DFT results

With r2SCAN+rVV10, we obtain for Bi8Se7 (space group P-3m1, No. 164) (remark: metallic, and in good metals electrons carry most of the heat) a Pugh's ratio B/G of 1.94, a speed of longitudinal sound waves of 2.76 km/s, a S-wave velocity V_S of 1.53 km/s, a v_m of 1.70 km/s, a θ_Debye of 162 K and a minimum lattice thermal conductivity κ_min of 0.33 W/(m K).
With r2SCAN+rVV10, we obtain for a SiO2(10-10) [P3221]/MgSiN2(010) [Pna21] junction a minimum interfacial distance of 1.68 Å.
Calculations on the (1 0 0) surface plane of Co3B (space group Pnma, No. 62) (7.6 Å film) with r2SCAN+rVV10 (remark: doubtful: it includes the strain energy of another functional's geometry) yield a γ_surf of 3.2 J/m2.
Calculations on LiHF2 (space group R-3m, No. 166) with r2SCAN (remark: without LO-TO splitting) yield a highest-frequency Γ mode without LO–TO splitting of 1518 cm-1.